DFT results

r²SCAN gives the silver plutonium fluoride Ag₄PuF₁₀ (I4/m) an energy above hull (E_hull) of 21 meV atom⁻¹, a cohesive energy (E_coh) of 3.70 eV/atom, a D(E_F) of 0.49 per eV per atom, a band-structure Sommerfeld coefficient γ_band of 17.2 mJ/(mol K²), a density of 6.81 g/cm3 and a heat of formation with spin-orbit effects included of -2.137 eV/atom.

r²SCAN gives BaAu₅In₂ intermetallic (Pnma) an energy above hull (E_hull) of 0.0 meV atom⁻¹, a cohesive energy (E_coh) of 3.49 eV/atom, a D(E_F) of 0.35 per eV per atom, a band-structure Sommerfeld coefficient γ_band of 6.56 mJ/(mol K²), a density of 12.24 g/cm3 and a heat of formation with spin-orbit effects included of -0.491 eV/atom.

r²SCAN predicts that the scandium zirconium arsenide Sc₂ZrAs₃ (Pnma) has an energy above hull (E_hull) of 4 meV atom⁻¹, a cohesive energy (E_coh) of 5.24 eV/atom, a D(E_F) of 0.27 per eV per atom, a band-structure Sommerfeld coefficient γ_band of 3.78 mJ/(mol K²) and a density of 5.52 g/cm3.

r²SCAN gives Zr₄C₃P (P6₃/mmc) an energy above hull (E_hull) of 6 meV atom⁻¹, a cohesive energy (E_coh) of 7.26 eV/atom, a D(E_F) of 0.18 per eV per atom, a band-structure Sommerfeld coefficient γ_band of 3.52 mJ/(mol K²) and a density of 6.22 g/cm3.